r²SCAN run on rhombohedral CuCrSe2 in R3m finished: largest site-resolved magnetic moment = 2.95 Bohr magnetons, magnetization = 0.00 T, energy gain of the FM state over the most stable alternative spin configuration = -3 meV per magnetic atom
MACE-MPA-0 (machine-learned potential) run on orthorhombic BaSrZr2O6 in Pmm2, +1.2% uniaxial strain along [001] finished: total energy per atom referenced to zero strain = 1.166 meV atom⁻¹, uniaxial stress (tension positive) = 1.940 GPa
perturbation theory (r2SCAN) run on tetragonal InAlI4 in I41/a, temperature: 300, bands: hse06, carriers: holes, doping: 19 finished: high-frequency dielectric constant ε∞ used in the AMSET calculation = 4.7
GGA-PBEsol run on monoclinic InGaO3, (001) facet, 11.8 Å film finished: calculated E_gap = 0.61 eV; vs experimental value: bulk InGaO3 (β-Ga2O3 type, C2/m): band gap = 3.3 eV (approximate)
r²SCAN run on tetragonal ThSiO4 in I41/amd finished: D_calc = 6.65 g/cm^3, energy relative to competing phases = -19 meV atom⁻¹, atomization energy per atom = 7.29 eV atom⁻¹; vs experimental value: density = 6.7 g/cm³ (thorite)
GGA-PBE run on tetragonal Ti4SiTe2 in I4/mcm finished: formation energy = -0.72 eV atom⁻¹
an optimally tuned hybrid run on trigonal Be(BF4)F in P31c finished: calculated E_gap = 15.44 eV
revPBE run on tetragonal YSc2GaN4 in I4/mmm finished: calculated Eg^dir = 0.601 eV
TPSS run on tetragonal NbZrTi2N4 in P4/mmm finished: density of states within about 0.2 eV of the Fermi energy = 0.403 states/eV per atom
GGA-PBE run on cubic Ti2FeCu in Fm-3m finished: formation energy = -0.20 eV atom⁻¹
r2SCAN+rVV10 run on double perovskite Cs2KAgF6 finished: calculated E_gap = 1.55 eV
GGA-PBEsol run on cubic LiCa in Pm-3m finished: formation energy = 0.01 eV atom⁻¹
r2SCAN+U+rVV10 run on tetragonal Ag2FeCl4 in I-42m finished: largest site-resolved magnetic moment = 3.51 Bohr magnetons, magnetization = 0.00 T, energy gain of the FM state over the most stable alternative spin configuration = -1 meV per magnetic atom
GGA-PBE run on orthorhombic NbVB in Fmmm finished: cell volume per atom = 12.2 Å3/atom
r²SCAN run on tetragonal Ca2BiH2 in I4/mmm finished: formation energy = -0.83 eV atom⁻¹
r2SCAN+U run on tetragonal Rb2VF5 in P4/mmm finished: D_calc = 3.46 g/cm^3, energy relative to competing phases = -19 meV atom⁻¹
r²SCAN run on AlB2-type MgB2 in P6/mmm finished: density of states within about 0.2 eV of the Fermi energy = 0.218 states/eV per atom, average Fermi velocity = 8.784 10⁵ m/s
GGA-PBEsol run on tetragonal LiGe in I41/amd, (001) facet, 5.7 Å film finished: work function Φ = 3.52 eV
GGA-PBEsol run on hexagonal TiWAlC in P63mc finished: density of states within about 0.2 eV of the Fermi energy = 0.417 states/eV per atom, Hill shear modulus = 134.3 GPa, E_Hill = 325.2 GPa, C11 = 357.5 GPa, C12 = 90.24 GPa, C13 = 115.1 GPa
HSE run on orthorhombic K3AgGe4 in Pmmn finished: calculated E_gap = 1.29 eV
r²SCAN run on orthorhombic LiCa2Pd2 in Immm finished: minimum over directions of the r2SCAN phonon-limited resistivity ρ at 300 K = 4.58 micro-ohm cm, maximum-to-minimum directional resistivity ratio from the r²SCAN functional = 2.08, phonon-limited resistivity at 77 K from the Ziman formula (r2SCAN) = 1.19 micro-ohm cm, phonon-limited (1/ρ)(dρ/dT) at T = 300 K from r2SCAN = 0.361 % per K, Drude relaxation time at 300 K (r2SCAN) = 28.7 fs, r2SCAN plasma frequency = 5.04 eV
r2SCAN+rVV10 run on trigonal VRe2O8 in P-3m1 finished: formation energy = -1.94 eV atom⁻¹
r²SCAN run on LiMgPdSn-type MnCoNiAl finished: cell volume per atom = 11.8 Å3/atom
r2SCAN+rVV10 run on monoclinic Eu3HSCl5 in Cm finished: formation energy = -2.34 eV atom⁻¹